Computed values

HSE gives Sn2Hf (I4/mcm) a volume of the unit cell (Z = 4) of 308.1 Å³.
HSE predicts that half-Heusler CdLiSb has a volume of the unit cell of 292.0 Å³ and a number of formula units Z of 4.
HSE06+D3 predicts that CH4N2Te (P21/c) has a volume of the unit cell (Z = 4) of 478.6 Å³.
r²SCAN gives Ti2HfN2 (Immm) a volume of the unit cell of 123.0 Å³ and a number of formula units Z of 2.
r²SCAN+U predicts that Na2CoCO7S (P21) has a volume of the unit cell of 307.4 Å³, a number of atoms in the cell of 24 and a volume per atom of 12.81 Å³.
AM05 predicts that NiCu7 (Fm-3m) has a volume of the unit cell of 357.7 Å³ and a number of atoms in the cell of 32.
GGA-PBEsol gives Al2InNi3 (P4/mmm) a volume of the unit cell of 76.74 Å³ and a number of atoms in the cell of 6.
HSE06+D3 gives KBiS2 (I41/amd) a volume of the unit cell (Z = 4) of 401.3 Å³ and a volume per atom of 25.08 Å³.
GGA-PBE predicts that RuZrSr2O6 (I4/m) has a volume of the unit cell (20 atoms) of 265.0 Å³ and a volume per atom of 13.25 Å³.
PET-OMAD-S (machine-learned potential) predicts that AlSc5N6 (P2/m) has a volume of the unit cell (Z = 1) of 128.3 Å³.
r²SCAN predicts that CsPu(SO4)2 (P-1) has a volume of the unit cell (Z = 1) of 207.5 Å³ and a volume per atom of 17.29 Å³.
WC predicts that NiO (R-3m) has a volume of the unit cell (hexagonal axes, 6 atoms) of 52.98 Å³.
r²SCAN+rVV10 gives MoTa2Ti2ZrO14 (P21/m) a volume of the unit cell (Z = 2) of 511.2 Å³.
PET-MAD-S 1.6 (machine-learned potential) predicts that BiHgCa (F-43m) has a volume of the unit cell of 368.4 Å³ and a number of atoms in the cell of 12.
r²SCAN gives Ga5Ba5As (P-6m2) a volume of the unit cell of 326.5 Å³ and a number of atoms in the cell of 11.
rev-vdW-DF2 gives C2H3HgClN (P21/m) a volume of the unit cell of 212.1 Å³ and a number of formula units Z of 2.
GGA-PBEsol predicts that TiSiC2 (R3m) has a volume of the unit cell (hexagonal axes) of 277.5 Å³ and a number of atoms in the cell of 24.
MACE-MPA-0 (machine-learned potential) predicts that Hf2TiGeO8 (Pmmm) has a volume of the unit cell of 137.7 Å³ and a number of formula units Z of 1.
r²SCAN+D3(BJ) predicts that In2SeS (R3m) has a volume of the unit cell (hexagonal axes, 12 atoms) of 335.5 Å³.
PET-OMAD-S (machine-learned potential) gives AlGaIn2SbP3 (Pm) a volume of the unit cell of 197.2 Å³, a number of formula units Z of 1 and a volume per atom of 24.64 Å³.
r²SCAN predicts that Mg2Ta8VBe36C28 (P4/mmm) has a volume of the unit cell (Z = 1) of 600.8 Å³ and a volume per atom of 8.010 Å³.
r²SCAN predicts that Li2RaTiSe4 (I-42m) has a volume of the unit cell of 436.4 Å³, a number of formula units Z of 2 and a volume per atom of 27.28 Å³.
r²SCAN predicts that In4ScCaO8 (R3m) has a volume of the unit cell (hexagonal axes, 42 atoms) of 590.5 Å³ and a volume per atom of 14.06 Å³.
optB88-vdW gives Pb3Y (Pm-3m) a volume of the unit cell of 118.3 Å³ and a number of atoms in the cell of 4.
r²SCAN gives VMoN (Imma) a volume of the unit cell of 134.0 Å³, a number of atoms in the cell of 12 and a volume per atom of 11.17 Å³.
GGA-PBEsol predicts that Al2MgSe4 (I-42m) has a volume of the unit cell (Z = 2) of 346.0 Å³.
r²SCAN-L predicts that NiFeMn2 (Pmm2) has a volume of the unit cell (4 atoms) of 41.59 Å³.
r²SCAN+U predicts that Ga3FeO6 (Cm) has a volume of the unit cell (20 atoms) of 214.2 Å³ and a volume per atom of 10.71 Å³.
GGA-PBEsol predicts that BiPbAu (P3m1) has a volume of the unit cell (3 atoms) of 84.26 Å³ and a volume per atom of 28.09 Å³.
r²SCAN+rVV10 predicts that MoTa3S8 (Cm) has a volume of the unit cell (24 atoms) of 459.6 Å³ and a volume per atom of 19.15 Å³.
optPBE-vdW gives Sc3AgAs2Te2 (P-4m2) a volume of the unit cell of 234.2 Å³, a number of atoms in the cell of 8 and a volume per atom of 29.28 Å³.
GGA-PBEsol predicts that LaCu2InGe (P4/nmm) has a volume of the unit cell of 190.3 Å³ and a number of formula units Z of 2.